DFT-r2SCAN predicts that U2ZrSe3S3 (P-62m) has a unit cell volume (9 atoms) of 189.3 Å³.
PET-OMAD-S (machine-learned potential) predicts that monoclinic AgAu5 (P2/m) has a conventional cell volume of 101.3 Å³ and a number of atoms in the cell of 6.
SevenNet-0 (machine-learned potential) predicts that trigonal ZnCdO2 (P3m1) has a volume of the unit cell (16 atoms) of 233.7 Å³ and a volume per atom of 14.61 Å³.
RPBE gives orthorhombic FeKO2 (Pbca) a unit-cell volume (64 atoms) of 1077 Å³ and a volume per atom of 16.83 Å³.
DFT-r2SCAN predicts that tetragonal InSc3N4 (I4/mmm) has a volume of the conventional unit cell of 188.6 Å³ and a number of formula units Z of 2.
MACE-MPA-0 (machine-learned potential) predicts that TaN (P-62m) has a unit cell volume (6 atoms) of 66.97 Å³.
SevenNet-l3i5 (machine-learned potential) gives orthorhombic Sn2SeTe (Pmmn) a volume of the conventional unit cell of 244.8 Å³ and a number of formula units Z of 2.
PET-OMAD-S (machine-learned potential) gives ZrTiNbN3 (Imm2) a cell volume V (Z = 2) of 126.8 Å³.
DFT-r2SCAN predicts that monoclinic VTeS (P21/m) has a volume of the conventional unit cell (Z = 2) of 142.9 Å³.
DFT (LDA) gives rhombohedral GeGa2Te4 (R-3m) a unit cell volume (hexagonal axes, 21 atoms) of 544.2 Å³ and a volume per atom of 25.92 Å³.
DFT-r2SCAN gives monoclinic CdRb2O2 (P21/c) a unit cell volume (20 atoms) of 415.0 Å³.
DFT-r2SCAN gives tetragonal InPdMg2 (P4/mmm) a unit cell volume (Z = 1) of 75.96 Å³.
MACE-MPA-0 (machine-learned potential) predicts that orthorhombic FeTiH2 (Pmma) has a volume of the conventional unit cell of 61.44 Å³ and a number of atoms in the cell of 8.
DFT-r2SCAN gives tetragonal AlZn4Ni5 (P4/mmm) a unit cell volume of 116.1 Å³ and a number of formula units Z of 1.
DFT-HSE06 gives tetragonal BiInSb2O8 (I-4) a cell volume of 303.1 Å³ and a number of formula units Z of 2.
DFT-PBEsol gives tetragonal MoCr3O12 (P4mm) a volume of the unit cell of 220.1 Å³ and a number of atoms in the cell of 16.
BEEF-vdW predicts that LaLu5Ru4Ni2 (I4/mmm) has a unit cell volume of 463.7 Å³, a number of atoms in the cell of 24 and a volume per atom of 19.32 Å³.
DFT-r2SCAN predicts that cubic ThCs2Br6 (Fm-3m) has a cell volume V (Z = 4) of 1452 Å³ and a volume per atom of 40.34 Å³.
DFT-r2SCAN predicts that monoclinic MoInO4F (C2/m) has a unit cell volume (Z = 4) of 477.7 Å³ and a volume per atom of 17.06 Å³.
DFT-r2SCAN gives orthorhombic PtPdY2As2 (Pmc21) a conventional cell volume of 241.3 Å³ and a number of atoms in the cell of 12.
MACE-MPA-0 (machine-learned potential) predicts that tetragonal TiPbBaO4 (I4mm) has a unit cell volume (Z = 2) of 214.6 Å³.
optB88-vdW gives trigonal Ga2Cu2CaLa (P-3m1) a cell volume of 129.4 Å³ and a number of atoms in the cell of 6.
DFT-PBE gives TiPt3 (I4/mmm) a volume of the conventional unit cell (16 atoms) of 246.4 Å³.
DFT-r2SCAN gives orthorhombic LuOCl (Pmmn) a conventional cell volume of 130.8 Å³ and a number of formula units Z of 2.